NiTi4S8 [C2/m, No. 12] by PBEsol+DMFT at 600 K with a fixed double counting → proportion of states on the magnetic ions at the poorer edge of the DMFT band gap, defined as 0 if the gap is absent or set by a broad band 0.00 %, electronic heat capacity coefficient by DMFT 12 mJ/(mol K²)
Ba7CaW8O32 [I-4, No. 82] by r²SCAN, harmonic, at constant volume → harmonic phonon specific heat Cph at 298 K using the r2SCAN functional 922 J/(mol K)
LaCu9Ag2 [R-3m] by r2SCAN → ΔE_hull 30 meV atom⁻¹, cohesion energy 3.79 eV/atom, DOS(EF) 0.37 per eV per atom, band-structure Sommerfeld coefficient γ_band 10.4 mJ/(mol K²), calculated density 8.90 g cm⁻³
Li9Bi2Sb [Immm] by PET-OMAD-S (machine-learned potential) → mean coefficient of linear thermal expansion at room temperature 37.99 ×10⁻⁶ K⁻¹, Grüneisen γ(300 K) 1.630, Cp at room temperature 281.8 J/(mol K), entropy S at T = 298.15 K 358.7 J/(mol K)